Computed values

Task: estimate the r²SCAN result for Ga₃NAs₂ (I4̄m2, no. 119).
Answer: unit cell volume 221.0 Å³ and number of atoms in the cell 12